DFT results

| compound | symmetry | method | result |
|---|---|---|---|
| Sn2Pt2VY | #31 | DFT-r2SCAN | elastic constant C44 54.5 GPa; elastic constant C55 55.9 GPa; elastic constant C66 43.1 GPa |
| Ir4Ba3Ge16 | #139 | DFT-r2SCAN | elastic constant C11 140 GPa; elastic constant C12 73.8 GPa; elastic constant C13 72.5 GPa; elastic constant C33 120 GPa; elastic constant C44 24.0 GPa; elastic constant C66 47.3 GPa |
| Fe2Co2CaBaO7 | #1 | r²SCAN+U | elastic constant C45 -1.8 GPa; elastic constant C46 1.4 GPa; elastic constant C56 2.5 GPa |
| Bi3SbSe6 | P21/m | r²SCAN+rVV10 | elastic constant C46 4.3 GPa |